HISS+SOC run on Ag2InGaSeTe3 (space group P1, #1) finished: conventional cell volume (8 atoms) = 244.5 Å³
r²SCAN+rVV10 run on ScSeCl (space group Pmmn, #59) finished: volume of the conventional unit cell = 148.0 Å³, number of formula units Z = 2
PET-OMat-S (machine-learned potential) run on MgCdHg2Se4 (space group P-1, #2) (remark: doubtful: it relaxed to a cell whose proportions differ from the given one's by over 8%) finished: volume of the conventional unit cell = 464.8 Å³, number of atoms in the cell = 16, volume per atom = 29.05 Å³
r²SCAN+rVV10 run on Nb4Rh2Te13 (space group C2/m, #12) finished: unit cell volume (38 atoms) = 1064 Å³
r2SCAN run on AlB4P4Sb (space group Imm2, #44) finished: conventional cell volume = 289.5 Å³, number of atoms in the cell = 20
HSE06 run on PbTaO3 (space group Pm-3m, #221) finished: unit cell volume = 66.26 Å³, number of formula units Z = 1, volume per atom = 13.25 Å³
r2SCAN run on BaSrIn6 (space group P-6m2, #187) finished: conventional cell volume = 245.9 Å³, number of atoms in the cell = 8, volume per atom = 30.74 Å³
PBEsol run on InGaO3 (space group R3c, #161) finished: volume of the unit cell (hexagonal axes, 30 atoms) = 330.9 Å³, volume per atom = 11.03 Å³
MS-PBEl run on Pd5AuBi (space group P4/mmm, #123) finished: unit cell volume = 122.0 Å³, number of atoms in the cell = 7
PET-OMAD-S (machine-learned potential) run on TiIrRhGa (space group I-4m2, #119) finished: cell volume (Z = 2) = 111.6 Å³
r2SCAN run on TaRuZn (space group Cmcm, #63) finished: cell volume V = 185.4 Å³, number of formula units Z = 4, volume per atom = 15.45 Å³
CHGNet 0.3.0 (machine-learned potential) run on HfMoZrNbO8 (space group P2, #3) finished: cell volume V (Z = 1) = 170.5 Å³